[PBEsol] BaIn2 [Imma]: bulk modulus = 36 GPa
[HSE06 with spin–orbit coupling] MoO₆Te [R3̄], electron carriers: highest power factor over relaxation time (300 K) = 10 ×10¹⁰ W/(m K² s), highest power factor over relaxation time (600 K) = 28 ×10¹⁰ W/(m K² s), highest power factor over relaxation time (900 K) = 47 ×10¹⁰ W/(m K² s)
[r2SCAN] AgNi₂Sr₂ [Immm]: interband ε2 (3 eV) = 9.5, interband ε2 (5 eV) = 2.4
[r2SCAN] Si₂SrY [Amm2]: resistivity times mean free path along worst axis = 143 ×10⁻¹⁶ Ω m²
[r2SCAN] Hf₃InPd₁₂ [P4/mmm]: volume = 16 Å³/atom
[r2SCAN+rVV10] AsGaSr₂Te₅ [Cmc2₁]: energy above hull = 33 meV/atom, cohesive energy = 3.49 eV/atom, density = 5.59 g/cm³, formation energy with spin-orbit coupling = -0.983 eV/atom
[r2SCAN with HSE06 band edges] schafarzikite-type O₄Sb₂Zn, Oᵢ, under the most favorable growth conditions for the defect (remark: further charges may be stable): formation energy with Fermi level in mid gap = 1.88 eV
[r2SCAN] Co₂NTa₄ [Fd3̄m]: mean Bader basin volume (Ta) = 14.6 Å³, mean Bader basin volume (Co) = 14.0 Å³, mean Bader basin volume (N) = 9.9 Å³